| formula | functional | zero-point renormalization of the band gap at fixed lattice parameters (r2SCAN phonons) [meV] | band gap renormalization at 300 K (fixed lattice, r2SCAN phonons) [meV] |
|---|---|---|---|
| c-BP | r²SCAN's harmonic phonons | -109 | -127 |